| compound | space group | system | measured | functional | remark | result |
|---|---|---|---|---|---|---|
| cubic Y3Mg3N | Fd-3m | - | - | r²SCAN | - | PDOS(EF) of yttrium 4d orbitals per eV per atom of Y 0.78; PDOS(EF) of nitrogen 2p orbitals per eV per atom of N 0.023 |
| cubic Ti3InB | Pm-3m | - | - | GGA-PBEsol | - | Poisson's ratio from the Hill-averaged bulk and shear moduli 0.204; isotropic aggregate VP 6.864 km s⁻¹; vt (polycrystal) 4.184 km s⁻¹; Debye temperature ΘD from the average sound velocity 549.0 K |
| IrNi5 | P-62m | -1.5% biaxial strain in the (0001) plane | - | GGA-PBEsol | - | magnetic moment 0.58 μB/atom |
| orthorhombic ZrMo3 | Immm | - | - | RPA@r2SCAN | - | enthalpy of formation 0.00 eV per atom |
| Sr2RuPtIn4 | Amm2 | - | - | r²SCAN | - | volume per atom 24.6 Å^3/atom |
| GaB2NP2 | P3m1 | - | - | rSCAN | - | enthalpy of formation -0.53 eV per atom |
| orthorhombic Y2RuPdAl4 | Amm2 | - | - | r²SCAN | - | dNN(Pd–Al) 2.56 Å; dNN(Ru–Al) 2.56 Å; dNN(Y–Ru) 2.81 Å; dNN(Y–Pd) 2.86 Å |
| tetragonal Ba4GeS5 | I4 | at 2 GPa | - | r²SCAN | - | cell length a 9.751 Å; c 6.281 Å; volumetric mass density 4.350 g/cm³; average nearest-neighbor distance ⟨dNN⟩ 2.884 Å; mean bond length between the Ba site and its 6 nearest neighbours 3.138 Å |
| tetragonal FeOsO4 | I4_1md | at 600 K | - | r2SCAN+U | - | κ_lat 7.5 W m-1 K-1; isotopically pure lattice thermal conductivity 7.5 W m-1 K-1; κ_lat (grain size 100 nm) 5.2 W m-1 K-1; thermal diffusivity of the lattice 2.1 mm²/s; constant-volume heat capacity 3.58 MJ/(m³ K); anharmonic phonon linewidth as a percentage of phonon frequency (weighted by heat capacity) 3.2 |
| monoclinic Be2HgZn3S6 | C2 | (100) face, 11.1 Å film | - | HSE | - | surface electron affinity χ 3.37 eV |
| RbMgBO3 | P213 | - | - | r²SCAN | - | mean Bader atomic volume of rubidium 24.9 Å3; mean Bader atomic volume of magnesium 4.9 Å3; mean Bader atomic volume of boron 1.7 Å3; mean Bader atomic volume of oxygen 17.1 Å3 |
| defect chalcopyrite ZnIn2Te4 | - | - | a = 6.122, c = 12.24 Å (defect chalcopyrite, 298 K) | HSE06+D3 | - | cell length a 6.060 Å; c 12.159 Å |
| RbGeTaS5 | P-1 | - | RbGeTaS5 (triclinic): density 4.149 g/cm³ (calculated from X-ray cell) | r2SCAN+rVV10 | - | shear modulus G 14.6 GPa; E-modulus 36.4 GPa; Poisson's ratio (μ) 0.25; volumetric mass density 4.19 g/cm³; K 20.0 GPa; universal elastic anisotropy (AU) 2.9 |
| cubic Ag3NbSe4 | P-43m | - | - | r2SCAN+rVV10 | - | vibrational free energy at 50 K 24 meV per atom; vibrational free energy at 100 K 17 meV per atom; vibrational free energy at 200 K -9 meV per atom; vibrational free energy at 298 K -47 meV per atom; vibrational free energy at 600 K -205 meV per atom; vibrational free energy at 1000 K -475 meV per atom |
| cinnabar-type HgO | - | - | - | r2SCAN+rVV10 | - | heat capacity per unit mass at constant volume and 298 K 0.197 J g⁻¹ K⁻¹ |
| Au1−xAlx (x = 0.254) | Fm-3m | random solid solution | - | r²SCAN | The cell didn't keep the structure that is given, since its atoms lie 0.47 Å (rms) from their sites, so its values are those of a distorted form | ΔE_mix -196.9 meV per atom; interaction parameter Ω -1.039 eV per shared site; volumetric mass density 14.73 g/cm³; excess volume relative to Vegard's law 1.5 % |
| orthorhombic Cs2TlCl3 | Immm | - | - | LDA | without LO-TO splitting | highest-frequency Γ mode without LO–TO splitting 148 cm-1 |
| triclinic C10H14Cl2MnN2O2 | P-1 | - | - | r2SCAN+rVV10 | - | shear modulus G 8.3 GPa; E-modulus 21.6 GPa; Poisson's ratio (μ) 0.31; volumetric mass density 1.72 g/cm³; K 18.7 GPa; universal elastic anisotropy (AU) 1.3 |
| cubic BaZn13 | Fm-3c | (110) face, a half layer of BaZn termination above Zn | - | r²SCAN | - | directionally averaged tensile surface stress 1.5 N/m |
| tetragonal Ba4In2Te2Se5 | P4/mbm | at 600 K | - | r2SCAN+rVV10 | - | lattice thermal conductivity along the a axis 0.55 W m-1 K-1; lattice thermal conductivity along the b axis 0.55 W m-1 K-1; lattice part of the thermal conductivity along c 0.55 W m-1 K-1 |
| cubic ZnNbCu4 | F-43m | - | - | vdW-DF-cx | - | enthalpy of formation 0.10 eV per atom |
| ScNbO4 | Pnc2 | - | - | r²SCAN | - | hull distance 14 meV per atom; cohesive energy 6.98 eV per atom; volumetric mass density 4.78 g/cm³ |
| tetragonal BaZn4Sn3 | P4/mmm | - | - | r²SCAN | - | number of 5p electrons per barium atom in filled states 6.0; occupied Ba 5p band center relative to the Fermi level -14.01 eV; number of 3d electrons per zinc atom in filled states 10; occupied Zn 3d band center relative to the Fermi level -7.62 eV; number of 5s electrons per tin atom in filled states 1.7; occupied Sn 5s band center relative to the Fermi level -7.64 eV |
| Cd0.25Mg0.75S0.8125Se0.1875/GaP1−xSbx (x = 0.3125) interface on a (110) Ge substrate | - | - | - | HSE06 + spin-orbit coupling | - | Ev(first layer) - Ev(second layer) -2.15 eV; calculated energy gap of the first layer 3.46 eV |
| tetragonal La2Rh4PtBi3 | P-4m2 | - | - | MACE-MPA-0 (machine-learned potential) | - | elastic modulus C44 22.70 GPa; Poisson's ratio from the Hill-averaged bulk and shear moduli 0.397; isotropic aggregate VP 3.268 km s⁻¹; vt (polycrystal) 1.350 km s⁻¹; Debye temperature ΘD from the average sound velocity 161.2 K |
| wurtz-stannite Li2CdSiS4 | - | holes in the valence band | - | HSE06 + spin-orbit coupling | - | (PF/τ)_max (300 K) 11 ×10¹⁰ W/(m K² s); (PF/τ)_max (600 K) 18 ×10¹⁰ W/(m K² s); (PF/τ)_max (900 K) 23 ×10¹⁰ W/(m K² s) |
| Cs2AgPbF6 | Fm-3m | - | - | SevenNet-l3i5 (machine-learned potential) | - | frequency of the lowest Γ-point optical mode (negative values denote imaginary frequencies) 56.55 cm-1 |
| monoclinic K3CeBi2S6 | C2/m | - | - | HSE | - | calculated direct gap Eg^dir 3.00 eV |
| SrFe(SeO4)2 | P-1 | - | - | r2SCAN+U and HSE06 | - | εs 11.0 |
| tetragonal Hf2Ta2Ru | I4/mmm | - | - | r²SCAN | - | zz component of the Hf electric-field-gradient tensor in its principal axis system -4.15 ×10²¹ V/m²; η of the EFG at Hf 0.00; Hf quadrupolar coupling constant CQ (absolute value) 339 MHz; highest zero-field quadrupole resonance frequency of the Hf nuclei 72.6 MHz; zz component of the Ta electric-field-gradient tensor in its principal axis system 17.3 ×10²¹ V/m²; η of the EFG at Ta 0.00 |
| SrIn4Sn4 | P42/nmc | - | - | r²SCAN | - | zz component of the Sr electric-field-gradient tensor in its principal axis system -1.16 ×10²¹ V/m²; η of the EFG at Sr 0.00; Sr quadrupolar coupling constant CQ (absolute value) 8.55 MHz; highest zero-field quadrupole resonance frequency of the Sr nuclei 1.42 MHz; zz component of the In electric-field-gradient tensor in its principal axis system -6.87 ×10²¹ V/m²; η of the EFG at In 0.81 |
| Hf5Zr | P-62m | - | - | r²SCAN | - | interband ε2 at 0.5 eV 13; interband ε2 at 0.75 eV 35; interband ε2 at 1 eV 45; interband ε2 at 1.25 eV 30; interband ε2 at 1.5 eV 26; interband ε2 at 2 eV 28 |